Task: estimate the EAM (force field) result for PtPd3 (space group I4/mmm, No. 139).
Answer: energy relative to the Pm-3m structure -2.00 meV/atom